Computed values

We ran DFT (r2SCAN) on orthorhombic Al10Co2Sc (space group Cmcm, No. 63) and found that its volume of the conventional unit cell (Z = 4) is 771.7 Å³. We ran LAK on rhombohedral GaN2Y (space group R-3m, No. 166) and found that its unit cell volume (hexagonal axes, 12 atoms) is 147.1 Å³. We ran r²SCAN+rVV10 on orthorhombic CsCu3Dy2S5 (space group Cmcm, No. 63) and found that its volume of the unit cell (44 atoms) is 912.1 Å³ and its volume per atom is 20.73 Å³. When tetragonal BaLa3Zn2 (space group P4mm, No. 99) is calculated with AM05, the unit cell volume (6 atoms) is 188.3 Å³. When cubic In2NiSn (space group Fm-3m, No. 225) is calculated with DFT (PBE), the unit cell volume is 353.4 Å³ and the number of atoms in the cell is 16. When tetragonal Al13Hf2Ti5 (space group P4/mmm, No. 123) is calculated with DFT (r2SCAN), the unit cell volume (20 atoms) is 325.8 Å³. We ran PW91 on wurtzite AlAs (space group P63mc) and found that its cell volume V is 94.08 Å³ and its number of atoms in the cell is 4. When orthorhombic strontium zirconium oxide (space group Pnma, No. 62) is calculated with SevenNet-l3i5 (machine-learned potential), the volume of the unit cell is 286.7 Å³ and the number of formula units Z is 4. We ran PET-MAD-S 1.6 (machine-learned potential) on Lu2Si2O7 (space group C2/m) and found that its volume of the conventional unit cell (22 atoms) is 275.0 Å³. When Ni (space group Fm-3m) is calculated with DFT (PBE), the unit cell volume (4 atoms) is 43.46 Å³. We ran DFT (r2SCAN) on monoclinic Ag3CdPt6 (space group Pm, No. 6) and found that its volume of the conventional unit cell is 160.1 Å³ and its number of formula units Z is 1. When tetragonal In4SiTi5 (space group P4/mmm, No. 123) is calculated with MACE-MPA-0 (machine-learned potential), the unit cell volume is 182.0 Å³, the number of atoms in the cell is 10 and the volume per atom is 18.20 Å³. We ran PBE+D3(BJ) on orthorhombic hafnium(IV) selenide (space group Pca2_1, No. 29) and found that its unit cell volume is 268.2 Å³, its number of formula units Z is 4 and its volume per atom is 22.35 Å³. When trigonal Ni7Ti5 (space group P-3m1, No. 164) is calculated with DFT (r2SCAN), the volume of the unit cell (Z = 1) is 153.1 Å³. When tetragonal C2HfZr (space group P4/mmm, No. 123) is calculated with DFT (PBEsol), the unit cell volume (4 atoms) is 49.89 Å³. We ran CHGNet 0.3.0+D3(BJ) (machine-learned potential) on orthorhombic magnesium silicon nitride and found that its volume of the unit cell (Z = 4) is 168.8 Å³. We ran PET-MAD-S 1.6 (machine-learned potential) on rhombohedral N2SrTi (space group R-3m, No. 166) and found that its volume of the unit cell (hexagonal axes, Z = 3) is 153.5 Å³. We ran BEEF-vdW on TiV5 (space group Cmmm) and found that its unit cell volume (12 atoms) is 168.6 Å³ and its volume per atom is 14.05 Å³. We ran DFT (r2SCAN) on hexagonal LaO3Tl (space group P6_3cm, No. 185) and found that its cell volume is 497.4 Å³ and its number of formula units Z is 6. We ran DFT (r2SCAN) on cubic Cd6O8Pd (space group Fm-3m, No. 225) and found that its unit cell volume (Z = 4) is 808.2 Å³ and its volume per atom is 13.47 Å³. We ran MACE-MPA-0 (machine-learned potential) on trigonal AsCaO6Sb (space group P312, No. 149) and found that its unit cell volume is 116.2 Å³, its number of formula units Z is 1 and its volume per atom is 12.91 Å³. We ran r²SCAN+rVV10 on tetragonal BaIn2Se6Si (space group I422, No. 97) and found that its volume of the conventional unit cell (Z = 4) is 1228 Å³. When rhombohedral Br2CY2 (space group R-3m, No. 166) is calculated with PET-OMAD-S+D3(BJ) (machine-learned potential), the conventional cell volume (hexagonal axes) is 329.1 Å³ and the number of formula units Z is 3. When rhombohedral CsGeBr3 (space group R3m) is calculated with DFT (r2SCAN), the volume of the unit cell (hexagonal axes, 15 atoms) is 550.6 Å³. When tetragonal Co2InNb2 (space group P4/mbm, No. 127) is calculated with DFT (r2SCAN), the cell volume V is 154.6 Å³ and the number of atoms in the cell is 10. We ran PBE+D3 on In4Al2P3As3 (space group Pmm2) and found that its unit cell volume is 305.8 Å³ and its number of atoms in the cell is 12. When Pb2ZrSnO6 (space group Fm-3m) is calculated with DFT (LDA), the cell volume is 534.3 Å³, the number of formula units Z is 4 and the volume per atom is 13.36 Å³. When CdZnSnO4 (space group Pmc21) is calculated with DFT (PBE), the unit-cell volume is 186.8 Å³ and the number of atoms in the cell is 14. When orthorhombic Ba2CdSb2 (space group Ibam, No. 72) is calculated with r²SCAN+rVV10, the conventional cell volume (Z = 4) is 752.4 Å³. When cubic Cr2Ni (space group Fd-3m, No. 227) is calculated with DFT (r2SCAN), the unit cell volume (24 atoms) is 272.0 Å³ and the volume per atom is 11.34 Å³. We ran r²SCAN+rVV10 on orthorhombic MgSb2 (space group Immm, No. 71) and found that its unit cell volume is 310.3 Å³ and its number of atoms in the cell is 12. We ran DFT (PBEsol) on NaCl-type yttrium monobismuthide and found that its volume of the conventional unit cell (Z = 4) is 242.4 Å³.